At the PET-MAD-S 1.6 (machine-learned potential) level, HgS₂SeZn₂ (space group Imm2) shows a conventional cell volume (Z = 2) of 271.7 Å³.

According to PBEsol, Au₃In₂Sn (space group R32) has a cell volume V (hexagonal axes) of 394.8 Å³ and a number of atoms in the cell of 18.

At the GFN1-xTB (tight binding) level, wurtzite AsGa shows a cell volume V (4 atoms) of 96.25 Å³.

According to LAK, NaKCl2 (space group R-3m) has a volume of the conventional unit cell (hexagonal axes, 12 atoms) of 307.0 Å³.

According to MACE-MPA-0 (machine-learned potential), Sc8TeO3 (space group I4mm) has a unit-cell volume (Z = 2) of 474.0 Å³ and a volume per atom of 19.75 Å³.

According to r2SCAN, LiTa3O8 (space group C2/c) has a cell volume V of 550.1 Å³ and a number of atoms in the cell of 48.

At the r2SCAN level, Pd₇Ti₃ (space group C2/m) shows a cell volume V of 298.4 Å³ and a number of formula units Z of 2.

According to r2SCAN, Au₇IP₁₀ (space group P3̄1m) has a unit cell volume of 375.5 Å³, a number of atoms in the cell of 18 and a volume per atom of 20.86 Å³.

At the LDA level, ScAgCd2 (space group Fm-3m) shows a unit cell volume (16 atoms) of 287.8 Å³ and a volume per atom of 17.99 Å³.

At the PET-OMAD-S (machine-learned potential) level, AgBi₂In (space group Immm) shows a unit cell volume of 215.0 Å³ and a number of atoms in the cell of 8.

At the PBEsol level, Ni2AgCu3 (space group P4/mmm) shows a unit-cell volume (6 atoms) of 71.29 Å³.

At the PBEsol+D3(BJ) level, AsCd₄P₂Rb (space group R3̄m) shows a cell volume (hexagonal axes) of 576.4 Å³ and a number of formula units Z of 3.

At the PBE level, Pb5C3Ge2 (space group P3m1) shows a unit cell volume of 240.1 Å³ and a number of atoms in the cell of 10.

At the r²SCAN+rVV10 level, Gd₂MoO₆ (space group C2/c) shows a volume of the unit cell of 939.6 Å³ and a number of formula units Z of 8.

At the HSE06 level, AlKTe₂ (space group P4₂/m) shows a unit cell volume of 397.4 Å³, a number of atoms in the cell of 8 and a volume per atom of 49.67 Å³.

According to PET-OMat-S (machine-learned potential), Cl₄CuNi (space group Cmmm) (remark: doubtful: it relaxed to a cell whose proportions differ from the given one's by over 8%) has a unit cell volume (Z = 2) of 257.3 Å³ and a volume per atom of 21.44 Å³.